We ran r2SCAN on La12Co5Zn (Immm) and found that its theoretical VBM–CBM gap is 0.00 eV.
We ran HSE06+D3 on C6Al2Cl10N2S4 (P-1) (at 1.5 GPa) and found that its theoretical VBM–CBM gap is 1.52 eV.
When CsRb2NaF4 (Imm2) is calculated with r²SCAN+D3(BJ), the theoretical VBM–CBM gap is 5.81 eV.
We ran rSCAN on TiWCSi (R3m) and found that its theoretical VBM–CBM gap is 0.00 eV.
When AgMg2InSe4 (I-42m) is calculated with HSE06, the theoretical VBM–CBM gap is 2.21 eV.
We ran HSE06 on C28H30MnN4O8 (P-1) and found that its theoretical VBM–CBM gap is 2.77 eV.
We ran HSE06 on K3BP2 (C2/c) and found that its theoretical VBM–CBM gap is 2.41 eV.
We ran PBE0 on NaBa4Sb3O12 (Im-3m) and found that its theoretical VBM–CBM gap is 4.44 eV.